Compound  Space group  Functional  Remark  Result
Sr3Ti2Tc2O11  Cmm2  r2SCAN+U  -  unit cell volume 436.3 Å³; number of formula units Z 2
Cd2Pb2S3Te  #160  DFT (PBEsol)  -  cell volume (hexagonal axes) 737.3 Å³; number of formula units Z 3
AgLi3H4Se4  #3  PET-OMAD-S (machine-learned potential)  doubtful: it relaxed to a cell whose proportions differ from the given one's by over 8%  volume of the unit cell (Z = 1) 212.0 Å³
SnZr2Ba3O9  #123  MACE-MPA-0 (machine-learned potential)  -  volume of the conventional unit cell 227.9 Å³; number of atoms in the cell 15; volume per atom 15.19 Å³
Sn2Ga6Fe  #38  DFT (r2SCAN)  -  conventional cell volume (18 atoms) 337.5 Å³; volume per atom 18.75 Å³
Zn4Ni2Sc5Y  #12  MACE-MPA-0 (machine-learned potential)  -  unit cell volume (Z = 2) 440.4 Å³
CuNiSc  #63  DFT (PBEsol)  -  volume of the conventional unit cell (Z = 4) 170.7 Å³
VZrC2  #123  SevenNet-l3i5 (machine-learned potential)  -  unit cell volume (4 atoms) 45.12 Å³; volume per atom 11.28 Å³
Au2Pt  #164  OFR2  -  volume of the conventional unit cell (3 atoms) 49.15 Å³
Ru7Sc4As6  #229  DFT (r2SCAN)  -  volume of the conventional unit cell 531.4 Å³; number of atoms in the cell 34
ZnIr3Mg6  #12  DFT (r2SCAN)  -  volume of the conventional unit cell 350.0 Å³; number of atoms in the cell 20; volume per atom 17.50 Å³
LiAg3O4  P2/m  DFT (r2SCAN)  -  conventional cell volume 97.52 Å³; number of atoms in the cell 8; volume per atom 12.19 Å³
Sc5Hf3O8  R-3m  DFT (PBEsol)  -  unit cell volume (hexagonal axes, Z = 3) 528.0 Å³; volume per atom 11.00 Å³
TiAs  P63/mmc  hybrid DFT (HSE06)  -  unit-cell volume (8 atoms) 135.4 Å³; volume per atom 16.92 Å³
Sn2Hg2STe3  #47  DFT (PBEsol)  -  unit cell volume 216.7 Å³; number of atoms in the cell 8; volume per atom 27.09 Å³
Ga2AlCu2NiZrSc2  #38  hybrid DFT (HSE06)  -  unit cell volume (Z = 2) 292.2 Å³